{"formula": "orthorhombic La₂ZnS₄", "sg": "Pnma, orthorhombic", "case": "calculated at 300 K", "xc": "r2SCAN+rVV10", "median phonon MFP for thermal transport [nm]": 51, "thermal-conductivity-weighted median phonon group velocity [km s⁻¹]": 1.9, "κ-weighted median phonon relaxation time [ps]": 21}
{"formula": "tetragonal Ni₅Cu₂Zn", "sg": "I4/mmm, tetragonal", "xc": "DFT-r2SCAN", "log-log slope of magnetic moment versus volume": 1.59, "bulk modulus (K) [GPa]": 191}
{"formula": "Fm-3m TaC(100) on P42/ncm AuBr(001)", "xc": "r2SCAN+rVV10 with HSE06 band edges", "remark": "this method failed a lab check: a barrier's change between two metals on one substrate", "n-SBH [eV]": 0.66, "p-SBH [eV]": 1.84}
{"formula": "hexagonal Mg₃Ir₂CuIn₃", "sg": "P6̄2m, hexagonal", "case": "(101̄0) surface plane, slab thickness = 6.6 Å", "xc": "DFT-PBEsol", "specific surface energy [J/m²]": 1.4}
{"formula": "tetragonal TaNb₄Ge₃", "sg": "I4/mcm, tetragonal", "case": "(112) surface plane", "xc": "DFT-r2SCAN", "specific surface energy [J/m²]": 2.1}
{"formula": "orthorhombic InNbTeO₅(TeO₃)", "sg": "Pca2₁, orthorhombic", "xc": "DFT-r2SCAN", "electronic dielectric constant": 4.86, "phonon contribution to the static permittivity": 31.4, "index of refraction (n)": 2.20, "birefringence Δn": 0.111, "normal-incidence reflectivity from ε_∞": 0.141, "electronic polarizability [Å³ per formula unit]": 21.6}
{"formula": "triclinic NbSe₂Br₂", "sg": "P1̄, triclinic", "xc": "r2SCAN+rVV10 shifted to the HSE06 gap", "RI (long-wavelength limit)": 2.60, "electronic dielectric constant": 6.78, "RI at 589 nm": 2.87, "Δn (long-wavelength limit)": 0.212, "Δn(589 nm)": 0.344, "direct optical absorption onset E_onset at 1 μm⁻¹ [eV]": 2.02}
{"formula": "trigonal Mn₂TiO₆", "sg": "P3̄1m, trigonal", "xc": "DFT-r2SCAN", "modulus of rigidity (G) [GPa]": 137, "tensile modulus [GPa]": 348}
{"formula": "rhombohedral Hg₄SnS₄Te", "sg": "R3m, rhombohedral", "xc": "optB86b-vdW", "DOS near E_F (about ±0.2 eV) [states/eV per atom]": 0.258}
{"formula": "orthorhombic AgBi₂InS₅", "sg": "Cmc2₁, orthorhombic", "xc": "DFT-r2SCAN", "bulk modulus (K) [GPa]": 37.5}
{"formula": "trigonal In₂Ga₂PAs₃", "sg": "P3m1, trigonal", "case": "ε_[0001] = +1.2%, uniaxial", "xc": "DFT-r2SCAN", "cell length a [Å]": 4.101, "c-axis lattice parameter [Å]": 13.79, "mass per unit volume [g cm⁻³]": 5.167, "average nearest-neighbor distance [Å]": 2.502, "shortest Ga–neighbor distance in the first coordination shell [Å]": 2.468, "maximum first-shell bond length around gallium [Å]": 2.502}
{"formula": "hexagonal Pr₂Mn₃Cu₉P₇", "sg": "P6̄, hexagonal", "xc": "DFT-r2SCAN", "number of 5d electrons per praseodymium atom in filled states": 2.4, "occupied Pr 5d band centre relative to E_F [eV]": -3.95, "number of 3d electrons per manganese atom in filled states": 5.6, "occupied Mn 3d band centre relative to E_F [eV]": -3.56, "number of 3d electrons per copper atom in filled states": 9.7, "occupied Cu 3d band centre relative to E_F [eV]": -3.87}
{"formula": "orthorhombic AlAsO₄", "sg": "Cmcm, orthorhombic", "xc": "DFT-HSE06", "theoretical E_g^dir [eV]": 5.035}
{"formula": "tetragonal ordered BeTe₀.₆Se₀.₄", "sg": "I4̄m2, tetragonal", "case": "calculated at 600 K", "xc": "DFT-r2SCAN", "cubic force at classical thermal amplitudes (% of harmonic)": 23, "four-phonon share of heat-carrying phonon scattering in per cent": 15, "wave-like tunneling share of κ_L in percent": 1}
{"formula": "ScPdGa3", "sg": "Pm-3m", "xc": "DFT-r2SCAN", "unscreened plasma frequency [eV]": 4.41, "Fermi-surface rms average of v_F [×10⁵ m/s]": 6.04, "product of resistivity and mean free path [×10⁻¹⁶ Ω m²]": 16.2}
{"formula": "cubic K₂LaNpO₆", "sg": "Fm3̄m, cubic", "xc": "DFT-r2SCAN", "average volume per atom [Å^3/atom]": 17}
{"formula": "rhombohedral La₂CoSi", "sg": "R3m, rhombohedral", "xc": "r2SCAN+rVV10", "bulk modulus (K) [GPa]": 23.4}
{"formula": "monoclinic RbCdInI₄Br₂", "sg": "C2, monoclinic", "case": "biaxial ε_∥ = +1.5%, (001) plane", "xc": "GLLB-SC", "theoretical band-gap energy [eV]": 3.6}
{"formula": "Sc2InYN4", "sg": "Cmmm", "xc": "DFT-r2SCAN", "lowest zone-centre optic mode frequency (negative when imaginary) [cm^-1]": 123.2}
{"formula": "weberite-type Ag₂ZnFeF₇", "case": "(110) surface plane, half a layer of F termination above F and F, from the bulk band edges", "xc": "r2SCAN+U", "surface electron affinity χ [eV]": 5.1}
{"formula": "hexagonal CaLaIn", "sg": "P6₃/mmc, hexagonal", "xc": "DFT-r2SCAN", "modulus of rigidity (G) [GPa]": 26.5, "tensile modulus [GPa]": 65.2, "Poisson's coefficient ν": 0.23, "mass per unit volume [g cm⁻³]": 5.05, "bulk modulus (K) [GPa]": 39.9, "elastic anisotropy index Aᵁ": 0.29}
{"formula": "orthorhombic In₂TiO₅", "sg": "Pnma, orthorhombic", "case": "(100) surface plane", "xc": "DFT-r2SCAN", "specific surface energy [J/m²]": 1.0}
{"formula": "tetragonal MnSnMoO₆", "sg": "P4₂nm, tetragonal", "xc": "r2SCAN+U and HSE06", "remark": "has imaginary modes", "electronic dielectric constant": 6.28, "index of refraction (n)": 2.51, "birefringence Δn": 0.080, "normal-incidence reflectivity from ε_∞": 0.185, "electronic polarizability [Å³ per formula unit]": 15.3, "highest infrared-active longitudinal optical mode frequency [cm^-1]": 789}
{"formula": "rhombohedral BaSrAsI", "sg": "R3m, rhombohedral", "xc": "DFT-PBEsol", "remark": "without LO-TO splitting", "highest Γ-point phonon frequency [cm^-1]": 146}